Computed values

| Formula | Space group | Method | Result | observed |
|---|---|---|---|---|
| AgCuSiTe3 | Cc | HSE | theoretical least direct gap 1.34 eV | - |
| Li2AgNpO6 | C2/m | HSE | theoretical least direct gap 1.91 eV; theoretical band gap with spin-orbit coupling 1.70 eV; theoretical least direct gap with spin-orbit coupling 1.87 eV | - |
| Na2AgPdF6 | P1 | HSE | theoretical least direct gap 1.89 eV | - |
| CrHfVO6 | P42nm | HSE | theoretical least direct gap 2.10 eV; theoretical band gap with spin-orbit coupling 2.01 eV | - |
| C10H9CuN3O6PV | P-1 | HSE | theoretical least direct gap 2.85 eV | - |
| Mn2TiO5 | Cmcm | HSE | theoretical least direct gap 3.14 eV; density 4.29 g/cm³; energy above competing phases 38 meV/atom | - |
| K2ReBr5Cl | I4mm | HSE | theoretical least direct gap 2.82 eV | - |
| hexagonal zinc indium sulfide | P-3m1 | GW (G₀W₀@r2SCAN) | theoretical least direct gap 1.40 eV; quasiparticle weight at valence top 0.75; quasiparticle weight at conduction bottom 0.78; theoretical band gap with spin-orbit coupling 1.34 eV; theoretical least direct gap with spin-orbit coupling 1.39 eV | ZnIn2S4 (hexagonal, P63mc): optical gap = 2.44 eV (powder, hydrothermal flower-like particles about 1 um across, approximate value, UV-vis diffuse reflectance); ZnIn2S4 (phase not stated): band gap = 2.2 eV |
| C11H17CoNO7S2 | C2/c | r2SCAN+rVV10 | theoretical least direct gap 1.58 eV | - |
| YMgScSe4 | Imma | r2SCAN+rVV10 | theoretical least direct gap 1.59 eV | - |
| MgB7 (magnesium heptaboride) | Imma | HSE | theoretical least direct gap 2.52 eV; density 2.66 g/cm³; energy above competing phases -36 meV/atom | density = 2.59 g/cm³ (MgAlB14 type, powder) |
| IrPS | Pca21 | HSE | theoretical least direct gap 3.33 eV; theoretical band gap with spin-orbit coupling 2.46 eV; theoretical least direct gap with spin-orbit coupling 3.18 eV | - |
| YScO2(O2) | Cm | HSE | theoretical least direct gap 5.60 eV; theoretical band gap with spin-orbit coupling 5.47 eV | - |
| Li2MgPuO4 | I-4m2 | HSE | theoretical least direct gap 3.73 eV | - |
| K2NpTa3O12 | R-3m | HSE | theoretical least direct gap 2.54 eV; theoretical band gap with spin-orbit coupling 2.25 eV; theoretical least direct gap with spin-orbit coupling 2.26 eV | - |
| hydroxylborite (Mg3(BO3)(OH)3) | - | GW (G₀W₀@r2SCAN) | theoretical least direct gap 7.09 eV; quasiparticle weight at valence top 0.81; quasiparticle weight at conduction bottom 0.87 | - |